{"formula": "RuU2C2", "sg": "I4/mmm", "xc": "DFT-PBEsol", "near-Fermi-level density of states (DOS, window half-width ≈ 0.4 eV) [states/eV per atom]": 1.593, "spin polarization near the Fermi level [%]": 7.29, "maximum site-projected spin moment [μB]": 0.117}
{"formula": "Al7GaO12", "sg": "R-3", "case": "Al self-interstitial (Al_i)", "xc": "DD-RSH-CAM", "remark": "further charges may be stable", "lattice relaxation energy for hole capture by the +2 charge state [eV]": 2.83, "mean phonon energy Eph for capture of a hole by the +2 charge state [meV]": 55, "lower bound to the Huang-Rhys S factor for hole capture at a centre in charge state +2": 51.3, "classical barrier for nonradiative hole capture in charge state +2 [eV]": 1.80, "emission peak energy for radiative hole capture in charge state +2 [eV]": 4.52}
{"formula": "Pd3ZrSc", "sg": "C2/m", "xc": "DFT-r2SCAN", "interband contribution to ε2 at 0.5 eV": 57, "interband contribution to ε2 at 0.75 eV": 40, "interband contribution to ε2 at 1 eV": 29, "interband contribution to ε2 at 1.25 eV": 25, "interband contribution to ε2 at 1.5 eV": 19, "interband contribution to ε2 at 2 eV": 13}
{"formula": "Mg2Cs2Te3", "sg": "C2/m", "xc": "r²SCAN+rVV10", "E(VB) − E(VB−1) [eV]": 0.39}
{"formula": "CoFe3Hf2", "sg": "R-3m", "xc": "DFT-r2SCAN", "absorption cross section per particle volume (C_abs/V) for a small sphere immersed in water, 400 to 700 nm [μm²/μm³]": 12, "absorption cross section per particle volume (C_abs/V) for a small sphere immersed in water, 700 to 1350 nm [μm²/μm³]": 3.6}
{"formula": "PdLa2O2", "sg": "I4/mmm", "case": "(100)-oriented surface, slab thickness = 3.9 Å", "xc": "r²SCAN+D3(BJ)-ATM", "surface electron affinity [eV]": 2.25}
{"formula": "Ca6Si2Bi", "sg": "Immm", "xc": "DFT-r2SCAN", "Re(ε) at 633 nm": 7.4, "imaginary dielectric function ε2(633 nm)": 12}
{"formula": "SnRhTiLi", "sg": "F-43m", "xc": "GW (G0W0 from PBEsol)", "calculated smallest direct gap [eV]": 1.798}
{"formula": "SrMnSb2", "sg": "P4/nmm", "case": "(101) surface, 12.2 Å film", "xc": "DFT-PBEsol", "remark": "not the ground state", "near-Fermi-level density of states (DOS, window half-width ≈ 0.2 eV) [states/eV per atom]": 0.577, "spin polarization near the Fermi level [%]": 11.29, "maximum site-projected spin moment [μB]": 2.910}
{"formula": "HoSmO2Se", "sg": "P21/m", "xc": "DFT-r2SCAN", "remark": "4f levels left out", "energy above hull (E_hull) [meV atom⁻¹]": 9, "D_calc [g cm⁻³]": 7.43}
{"formula": "HfKS2F", "sg": "P21/m", "case": "substitutional Al impurity at the Hf site (Al_Hf)", "xc": "r²SCAN with HSE06 band edges", "remark": "further charges may be stable", "unpaired-spin count for q = +3": 0.00, "unpaired-spin count for q = 0": 1, "unpaired-spin count for q = -1": 0.00}
{"formula": "Sr2PtAu3Al4", "sg": "P-4m2", "xc": "DFT-r2SCAN", "absorption cross section per particle volume (C_abs/V) for a small sphere immersed in water, 400 to 700 nm [μm²/μm³]": 24, "absorption cross section per particle volume (C_abs/V) for a small sphere immersed in water, 700 to 1350 nm [μm²/μm³]": 4.3}
{"formula": "Pd5RuGeSi2", "sg": "Amm2", "case": "(110)-oriented surface, slab thickness = 3.5 Å", "xc": "DFT-r2SCAN", "surface energy per unit area [J m-2]": 1.56}
{"formula": "Ga2InP2As", "sg": "I-4m2", "case": "pressure: 6 GPa", "xc": "vdW-DF3-opt2", "atomic volume [Å³ per atom]": 21.5}
{"formula": "Th2Zn17-type Zn17Sm2", "xc": "DFT-r2SCAN", "shortest Zn–Zn distance [Å]": 2.53, "closest Sm–Zn contact distance [Å]": 3.09}
{"formula": "Hf5SnGe2", "sg": "I4/mcm", "xc": "DFT-r2SCAN", "N(EF) [per eV per atom]": 0.82}
{"formula": "In3La", "sg": "P63/mmc", "observed": "In3La (AuCu3 type, Pm-3m): formation enthalpy -49.94 kcal/mol (298 K, DTA)", "xc": "DFT-r2SCAN", "formation enthalpy [eV/atom]": -0.60}
{"formula": "6H-Ru2GdBa3O9", "case": "Gd-155 Moessbauer spectrometry", "xc": "DFT-r2SCAN", "δ(Gd) relative to the SmPd3 source [mm/s]": 0.46, "e²qQ for Gd [mm/s]": -0.51, "EFG tensor eigenvalue Vzz for Gd [×10²¹ V/m²]": -1.15, "quadrupole asymmetry parameter for gadolinium": 0.12}
{"formula": "C26H28N4O10", "sg": "P-1", "xc": "r²SCAN+rVV10 shifted to the HSE06 gap", "calculated absorption edge offset above Eg [eV]": 0.00, "lowest photon energy with direct absorption coefficient α_dir ≥ 10 μm⁻¹ [eV]": 2.61, "α at 589 nm (direct transitions only) [per μm]": 0.00, "ideal solar conversion efficiency of a 0.5 micron thick PV cell without phonon-assisted absorption [%]": 10.6}
{"formula": "ZrGeTe4", "sg": "Cmc21", "xc": "DFT-HSE06", "formation enthalpy [eV/atom]": -0.63}
{"formula": "Zr2Br3Cl3", "sg": "P-62m", "case": "neutral vacancy on the Zr sublattice (V_Zr), 24-atom simulation cell, with respect to the elemental phases", "xc": "rVV10", "ΔEf [eV]": 1.09}
{"formula": "TiZrSr2O6", "sg": "I4/m", "case": "(001)-oriented surface, ZrTiO4 termination above Sr2O2, from the bulk band edges", "xc": "DFT-r2SCAN", "valence band maximum below the vacuum level [eV]": 5.98}
{"formula": "Sr6InCrB6O18", "sg": "R-3", "xc": "r²SCAN+U and HSE06", "high-frequency relative permittivity": 3.07, "ionic contribution to the dielectric constant": 6.56, "optical index n": 1.75, "birefringence": 0.039, "reflectivity below the band gap": 0.075, "high-frequency polarizability α∞ [Å³ per formula unit]": 37.5}
{"formula": "LiN3", "sg": "C2/m", "case": "substitutional P impurity at the N site (P_N), Wyckoff 2d, x = 0, y = 0.5, z = 0.5, chemical potentials from the competing phases the host would decompose into", "xc": "r²SCAN with HSE06 band edges", "defect formation enthalpy with the Fermi energy at midgap [eV]": 5.06}
{"formula": "m-HfO2", "case": "N–Li defect pair (N_O–Li_i)", "xc": "PBE0", "charge-state transition level (+2/+3) referenced to the VBM [eV]": 1.81, "charge-state transition level (0/+2) referenced to the VBM [eV]": 1.82}
{"formula": "amorphous C0.73H0.27 (ρ = 2.692 g/cm³)", "xc": "r²SCAN+rVV10", "remark": "a learned potential made the glass; the glass is under strong stress", "vibrational specific heat (harmonic, T = 100 K) [J/g·K]": 0.0751, "vibrational specific heat (harmonic, T = 150 K) [J/g·K]": 0.196, "vibrational specific heat (harmonic, T = 200 K) [J/g·K]": 0.354, "vibrational specific heat (harmonic, T = 250 K) [J/g·K]": 0.533, "vibrational specific heat (harmonic, T = 300 K) [J/g·K]": 0.720, "vibrational specific heat (harmonic, T = 400 K) [J/g·K]": 1.08}
{"formula": "Mo2PrTlO8", "sg": "Pbcn", "xc": "DFT-r2SCAN", "electron effective mass along [100] [mₑ]": 1.8, "me* along c [mₑ]": 1.9, "electron effective mass me* along the b direction [mₑ]": 2.5}
{"formula": "Ba4PoSe3", "sg": "Pmmm", "xc": "r²SCAN shifted to the HSE06 gap + spin-orbit coupling", "calculated absorption edge offset above Eg [eV]": 0.25, "lowest photon energy with direct absorption coefficient α_dir ≥ 10 μm⁻¹ [eV]": 3.04, "α at 589 nm (direct transitions only) [per μm]": 1.2, "ideal solar conversion efficiency of a 0.5 micron thick PV cell without phonon-assisted absorption [%]": 19.7}
{"formula": "BiPtBa", "sg": "P63/mmc", "case": "(11-20)-oriented surface, slab thickness = 9.4 Å", "xc": "DFT-r2SCAN", "vacuum work function [eV]": 3.58}
{"formula": "CdMg4S5", "sg": "P3m1", "xc": "DFT-r2SCAN", "effective hole mass parallel to the ab plane [mₑ]": 0.82}
{"formula": "KGeB6", "sg": "Cmce", "xc": "DFT-HSE06", "calculated band gap [eV]": 0.00}
{"formula": "SnNiCoZr", "sg": "F-43m", "xc": "DFT-r2SCAN", "Co spin moment magnitude (with SOC) [μB]": 1.50}